First-principles data

Boltzmann equation in r2SCAN gives Mn3FeS6 [R-3] a coherence fraction κC/(κP + κC) at room temperature from r2SCAN BTE calculations of 17.00 % and a mean relative phonon linewidth at room temperature (r2SCAN) of 5.2 %.
Boltzmann equation in r2SCAN gives Li2CdGeS4 [Pmn21] a coherence fraction κC/(κP + κC) at room temperature from r2SCAN BTE calculations of 2.39 %, a ratio of κL in the most conductive direction to that in the least conductive at room temperature (Boltzmann transport, r²SCAN) of 1.78, a 300 K lattice thermal conductivity (LTC) in the lowest-κ direction from r2SCAN Boltzmann transport calculations of 3.55 W/m·K, a mean ratio of phonon line width to phonon frequency at room temperature (DFT-BTE, r2SCAN) of 1.39 % and a r²SCAN-calculated mean κph at room temperature of 4.98 W/m·K.
Boltzmann equation in r2SCAN+rVV10 gives CdIn2GeSb4 [I-42m] a coherence fraction κC/(κP + κC) at room temperature from r2SCAN BTE calculations of 1.40 % and a mean ratio of phonon line width to phonon frequency at room temperature (DFT-BTE, r2SCAN) of 1.29 %.
Boltzmann equation in r2SCAN predicts that Ga2SnTe [I-42d] has a coherence fraction κC/(κP + κC) at room temperature from r2SCAN BTE calculations of 1.45 %, a ratio of κL in the most conductive direction to that in the least conductive at room temperature (Boltzmann transport, r²SCAN) of 1.12, a 300 K lattice thermal conductivity (LTC) in the lowest-κ direction from r2SCAN Boltzmann transport calculations of 8.18 W/m·K, a mean ratio of phonon line width to phonon frequency at room temperature (DFT-BTE, r2SCAN) of 1.14 %, a direction-averaged lattice contribution to the thermal conductivity at room temperature from Boltzmann transport theory at the r2SCAN level of 8.85 W/m·K and a mean phonon thermal conductivity κph at room temperature and 20 nm grain size calculated with the r2SCAN functional of 2.07 W/m·K.
Boltzmann equation in r2SCAN gives CaGe(BO3)2 [R-3] a coherence fraction κC/(κP + κC) at room temperature from r2SCAN BTE calculations of 2.15 %, a ratio of κL in the most conductive direction to that in the least conductive at room temperature (Boltzmann transport, r²SCAN) of 1.85, a 300 K lattice thermal conductivity (LTC) in the lowest-κ direction from r2SCAN Boltzmann transport calculations of 8.37 W/m·K, a mean relative phonon linewidth at room temperature (r2SCAN) of 1.1 % and a direction-averaged lattice contribution to the thermal conductivity at room temperature from Boltzmann transport theory at the r2SCAN level of 13.09 W/m·K.
Boltzmann equation in r2SCAN+rVV10 gives Bi2OS2 [P4/nmm] a coherence fraction κC/(κP + κC) at room temperature from r2SCAN BTE calculations of 9.00 %, a ratio of κL in the most conductive direction to that in the least conductive at room temperature (Boltzmann transport, r²SCAN) of 4.16, a 300 K lattice thermal conductivity (LTC) in the lowest-κ direction from r2SCAN Boltzmann transport calculations of 0.94 W/m·K, a mean ratio of phonon line width to phonon frequency at room temperature (DFT-BTE, r2SCAN) of 5.00 % and a direction-averaged lattice contribution to the thermal conductivity at room temperature from Boltzmann transport theory at the r2SCAN level of 2.91 W/m·K.
Boltzmann equation in r2SCAN+rVV10 predicts that NbRhGe [Pnma] has a coherence fraction κC/(κP + κC) at room temperature from r2SCAN BTE calculations of 1.60 % and a mean ratio of phonon line width to phonon frequency at room temperature (DFT-BTE, r2SCAN) of 0.84 %.
Boltzmann equation in r2SCAN+rVV10 predicts that ordered Sn0.5Ge0.5Te [R3m] has a coherence fraction κC/(κP + κC) at room temperature from r2SCAN BTE calculations of 1.60 %, a ratio of κL in the most conductive direction to that in the least conductive at room temperature (Boltzmann transport, r²SCAN) of 7.24, a 300 K lattice thermal conductivity (LTC) in the lowest-κ direction from r2SCAN Boltzmann transport calculations of 0.62 W/m·K, a mean ratio of phonon line width to phonon frequency at room temperature (DFT-BTE, r2SCAN) of 1.63 % and a direction-averaged lattice contribution to the thermal conductivity at room temperature from Boltzmann transport theory at the r2SCAN level of 3.22 W/m·K.
Boltzmann equation in r2SCAN gives Mg2AlCr3S8 [R-3m] a coherence fraction κC/(κP + κC) at room temperature from r2SCAN BTE calculations of 1.62 % and a mean relative phonon linewidth at room temperature (r2SCAN) of 0.6 %.
Boltzmann equation in r2SCAN predicts that Rb2InGe4As7 [Cm] has a coherence fraction κC/(κP + κC) at room temperature from r2SCAN BTE calculations of 5.00 % and a mean ratio of phonon line width to phonon frequency at room temperature (DFT-BTE, r2SCAN) of 1.50 %.
Boltzmann equation in r2SCAN gives CsBaSb [Pnma] a coherence fraction κC/(κP + κC) at room temperature from r2SCAN BTE calculations of 9.00 %, a ratio of κL in the most conductive direction to that in the least conductive at room temperature (Boltzmann transport, r²SCAN) of 1.71, a 300 K lattice thermal conductivity (LTC) in the lowest-κ direction from r2SCAN Boltzmann transport calculations of 0.63 W/m·K, a mean ratio of phonon line width to phonon frequency at room temperature (DFT-BTE, r2SCAN) of 2.10 % and a r²SCAN-calculated mean κph at room temperature of 0.84 W/m·K.
Boltzmann equation in r2SCAN+rVV10 gives InGeSe [R-3m] a coherence fraction κC/(κP + κC) at room temperature from r2SCAN BTE calculations of 0.37 %, a 300 K lattice thermal conductivity (LTC) in the lowest-κ direction from r2SCAN Boltzmann transport calculations of 1.93 W/m·K and a mean ratio of phonon line width to phonon frequency at room temperature (DFT-BTE, r2SCAN) of 0.59 %.
Boltzmann equation in r2SCAN+rVV10 predicts that CuCd2InS4 [I-42m] has a coherence fraction κC/(κP + κC) at room temperature from r2SCAN BTE calculations of 1.88 %, a r2SCAN+rVV10 anisotropy ratio (max/min) of the lattice thermal conductivity at room temperature of 1.07, a lattice thermal conductivity along the least conductive direction at room temperature (dispersion-corrected r2SCAN) of 7.15 W/m·K, an average frequency-normalised phonon broadening at room temperature from r2SCAN including dispersion interactions of 1.8 % and a direction-averaged lattice contribution to the thermal conductivity at room temperature from Boltzmann transport theory at the r2SCAN level of 7.47 W/m·K.
Boltzmann equation in r2SCAN+rVV10 predicts that chalcopyrite BeSnP2 has a coherence fraction κC/(κP + κC) at room temperature from r2SCAN BTE calculations of 0.37 %, a ratio of κL in the most conductive direction to that in the least conductive at room temperature (Boltzmann transport, r²SCAN) of 1.12, a 300 K lattice thermal conductivity (LTC) in the lowest-κ direction from r2SCAN Boltzmann transport calculations of 32.65 W/m·K, a mean ratio of phonon line width to phonon frequency at room temperature (DFT-BTE, r2SCAN) of 0.29 %, a direction-averaged lattice contribution to the thermal conductivity at room temperature from Boltzmann transport theory at the r2SCAN level of 35.17 W/m·K and an average κ_lat (r2SCAN+vdW, 300 K, grain size 20 nm) of 4.04 W/m·K.
Boltzmann equation in r2SCAN predicts that vysotskite (PdS) [P42/m] has a coherence fraction κC/(κP + κC) at room temperature from r2SCAN BTE calculations of 0.68 %, a ratio of κL in the most conductive direction to that in the least conductive at room temperature (Boltzmann transport, r²SCAN) of 1.31, a 300 K lattice thermal conductivity (LTC) in the lowest-κ direction from r2SCAN Boltzmann transport calculations of 18.49 W/m·K, a mean relative phonon linewidth at room temperature (r2SCAN) of 0.3 % and a direction-averaged lattice contribution to the thermal conductivity at room temperature from Boltzmann transport theory at the r2SCAN level of 22.36 W/m·K.
Boltzmann equation in r2SCAN predicts that Zr8Ta3SbO26 [C2] has a coherence fraction κC/(κP + κC) at room temperature from r2SCAN BTE calculations of 15.99 %, a mean relative phonon linewidth at room temperature (r2SCAN) of 1.7 % and a r²SCAN-calculated mean κph at room temperature of 5.02 W/m·K.